Computed values

## Cd2Hg2S3Te [Pmmm]
PBEsol results
cell volume V: 175.6 Å³
number of formula units Z: 1

## cubic Fe$_4$Co$_3$Pd [Im$\bar{3}$m, no. 229]
SevenNet-l3i5 (machine-learned potential) results
cell volume (Z = 2): 199.4 Å³

## cubic Hf$_2$Ru$_6$B [Fm$\bar{3}$m, no. 225]
SCAN+rVV10 results
volume of the conventional unit cell (36 atoms): 502.1 Å³

## trigonal Al$_3$GaS$_4$F$_4$ [P3m1, no. 156]
SevenNet-0+D3(BJ) (machine-learned potential) results
unit cell volume: 240.5 Å³
number of formula units Z: 1
volume per atom: 20.05 Å³

## V5Mn7Fe4 [P-43m]
r2SCAN results
unit cell volume: 215.2 Å³
number of formula units Z: 1

## trigonal La$_2$CI$_2$ [P$\bar{3}$m1, no. 164]
SevenNet-l3i5+D3(BJ) (machine-learned potential) results
unit cell volume (5 atoms): 152.7 Å³

## orthorhombic NiSi [Pmmn, no. 59]
PBEsol results
cell volume (Z = 2): 45.23 Å³
volume per atom: 11.31 Å³

## LiAgMoCl6 [P-31c]
r²SCAN+U results
cell volume V (Z = 2): 411.1 Å³

## trigonal NbMoS$_3$Se [P3m1, no. 156]
GFN1-xTB (tight binding) results
remark: doubtful: it relaxed to a cell whose proportions differ from the given one's by over 8%
volume of the unit cell (6 atoms): 104.5 Å³

## AgCu23Ta8Se32 [P-42m]
r²SCANh results
volume of the unit cell: 1490 Å³
number of atoms in the cell: 64

## monoclinic In$_4$Al$_2$S$_9$ [P2$_1$, no. 4]
r²SCAN+rVV10 results
cell volume V (Z = 2): 722.1 Å³
volume per atom: 24.07 Å³

## rhombohedral Fe [R$\bar{3}$m, no. 166]
OFR2 results
volume of the conventional unit cell (hexagonal axes): 88.38 Å³
number of atoms in the cell: 9

## rhombohedral Nb$_4$W [R$\bar{3}$m, no. 166]
r2SCAN results
unit cell volume (hexagonal axes): 262.6 Å³
number of atoms in the cell: 15

## rhombohedral MnAl$_5$ [R$\bar{3}$c, no. 167]
r2SCAN results
volume of the conventional unit cell (hexagonal axes, 36 atoms): 538.2 Å³

## monoclinic HfSi$_2$N$_4$ [Cc, no. 9]
PBEsol results
unit cell volume: 296.4 Å³
number of atoms in the cell: 28
volume per atom: 10.59 Å³

## orthorhombic MgCuAl [Imma, no. 74]
AM05 results
volume of the conventional unit cell: 186.7 Å³
number of atoms in the cell: 12
volume per atom: 15.56 Å³

## tetragonal FePt$_2$Ni [P4/mmm, no. 123]
EAM (force field) results
unit cell volume (4 atoms): 50.90 Å³
volume per atom: 12.73 Å³

## Zr6ON [P312]
PBEsol results
unit cell volume (Z = 2): 281.8 Å³
volume per atom: 17.61 Å³

## LiI [Fm-3m]
MACE-MPA-0 (machine-learned potential) results
volume of the conventional unit cell: 221.6 Å³
number of atoms in the cell: 8

## RbPaS3 [Cmcm]
HSEsol results
cell volume (20 atoms): 554.2 Å³

## Zr4CuP [P4/mcc]
r2SCAN results
unit cell volume: 226.4 Å³
number of atoms in the cell: 12
volume per atom: 18.87 Å³

## α-MoB$_2$
PBEsol results
unit-cell volume (Z = 1): 25.84 Å³
volume per atom: 8.614 Å³

## orthorhombic W$_2$CrOsO$_{12}$ [Imm2, no. 44]
PBE results
unit cell volume (Z = 2): 427.2 Å³

## tetragonal CdZnTe$_2$ [P$\bar{4}$m2, no. 115]
HSE06+D3 results
volume of the conventional unit cell: 121.6 Å³
number of formula units Z: 1

## rhombohedral HgInSCl [R3m, no. 160]
r²SCAN+rVV10 results
unit cell volume (hexagonal axes): 323.8 Å³
number of atoms in the cell: 12
volume per atom: 26.98 Å³

## LiScIrAs [F-43m]
vdW-DF3-opt1 results
volume of the conventional unit cell: 236.6 Å³
number of atoms in the cell: 16

## tetragonal Ga$_4$AlSb$_5$ [I$\bar{4}$, no. 82]
PBEsol results
cell volume: 574.1 Å³
number of atoms in the cell: 20
volume per atom: 28.71 Å³

## V6CoIr [Pm-3]
r2SCAN results
volume of the unit cell: 103.5 Å³
number of atoms in the cell: 8

## HfSnS2Se2 [Pm]
rev-vdW-DF2 results
volume of the unit cell (Z = 1): 149.6 Å³

## orthorhombic BaZnF$_4$ [Cmc2$_1$, no. 36]
rev-vdW-DF2 results
volume of the unit cell (Z = 4): 360.0 Å³

## hexagonal TiAuZn$_4$ [P6/mmm, no. 191]
LDA results
unit cell volume: 84.91 Å³
number of formula units Z: 1

## GaAl2As2Sb [Imm2]
PET-OMat-S (machine-learned potential) results
unit cell volume (Z = 2): 307.4 Å³